Computed values

Li5AlS4 (space group Pmmn, orthorhombic) was studied in r2SCAN meta-GGA, where its average volume per atom equals 17.9 Å³ per atom.
Within r2SCAN+rVV10, ordered Hf0.5Ti0.5Bi2 (space group I422, tetragonal) is found to have a modulus of rigidity of 37.1 GPa, an elastic modulus of 97.0 GPa, a Poisson's coefficient ν of 0.31, a density of 11.8 g/cm^3, a K of 83.1 GPa and an A^U of 0.57.
Within GLLB-SC, gallium niobate (space group C2/m, monoclinic) (+4.5% biaxial strain in the (001) plane, other dimensions held) is found to have a computed band gap E_g of 5.86 eV.
Within r2SCAN+rVV10 with HSE06 band edges, the ZnWO4(010)/CoF2(100) interface is found to have a valence band offset ΔE_v (positive if lower in CoF2) of -0.490 eV and a conduction band offset ΔE_c (positive if lower in CoF2) of -1.11 eV.
alpha-KNO3 (space group Pnma) was studied in revPBE+D3, where its optical permittivity ε_opt equals 2.05.
Within r2SCAN+SOC, VFeCoGe (space group F-43m, cubic) is found to have a local orbital moment on V for spin quantisation along the a axis of -0.007 μ_B, a local orbital moment on Fe for spin quantisation along the a axis of 0.003 μ_B and a local orbital moment on Co for spin quantisation along the a axis of 0.028 μ_B.
An interstitial Cu atom in ferroelectric orthorhombic hafnium oxide was studied in HSE06 hybrid DFT (remark: further charges may be stable), where its (3+/2+) defect level above the top of the valence band equals 0.26 eV, its (3+/2+) defect level below the bottom of the conduction band equals 5.82 eV, its (2+/+) defect level above the top of the valence band equals 2.02 eV, its (2+/+) defect level below the bottom of the conduction band equals 4.06 eV, its (+/-) defect level above the top of the valence band equals 4.74 eV and its (+/-) defect level below the bottom of the conduction band equals 1.34 eV.
Ti2VIr (space group P4/mmm, tetragonal) was studied in r2SCAN meta-GGA, where its formation energy from the elements equals -0.59 eV atom⁻¹.
Cs2Cr2O7 (space group C2/c, monoclinic) was studied in r2SCAN meta-GGA, where its magnitude of C_Q(Cr) equals 10.9 MHz and its highest Cr NQR frequency equals 5.57 MHz.
Within r2SCAN+U, Fe(SeO4)F (space group C2/c, monoclinic) is found to have an average vibrational frequency of the iron atoms of 253 cm^-1, an average vibrational frequency of the selenium atoms of 341 cm^-1, an average vibrational frequency of the oxygen atoms of 452 cm^-1 and an average vibrational frequency of the fluorine atoms of 291 cm^-1.
Within r2SCAN+rVV10, Pb4PoS3 (space group Amm2) is found to have an energy spacing of the two uppermost valence bands of 0.00 eV.
Within r2SCAN+rVV10, CsAg2BiS3 (space group P21/c) is found to have a C46 of -2.1 GPa.
Within r2SCAN+rVV10, Sr4Sb6O19 (space group I23, cubic) is found to have an average volume per atom of 14.0 Å³ per atom.
Within r2SCAN+rVV10, Tl3Cr2PuSe6 (space group C2/m, monoclinic) is found to have a V_zz(Cr) of 0.70 ×10²¹ V/m², a η of the EFG at Cr of 0.92, a magnitude of C_Q(Cr) of 2.55 MHz and a highest Cr NQR frequency of 1.44 MHz.
KCu3P3O8F6 (space group C2/c, monoclinic) was studied in r2SCAN meta-GGA, where its nearest-neighbour P–O distance equals 1.48 Å, its nearest-neighbour P–F distance equals 1.56 Å, its nearest-neighbour Cu–F distance equals 1.86 Å, its nearest-neighbour Cu–O distance equals 1.94 Å and its nearest-neighbour K–O distance equals 2.68 Å.
The (10-11) surface of Cs6SI4 (space group R-3c) was studied in r2SCAN+rVV10, where its γ_surf equals 0.21 J m⁻².